First-principles data

Dy2NiReO6 in P21/c, monoclinic by Boltzmann equation in r2SCAN+U => relative coherence contribution to the lattice thermal conductivity at 300 K (r2SCAN+U) 9.08 %, average frequency-normalised phonon broadening at 300 K at the r2SCAN+U level 2.5 %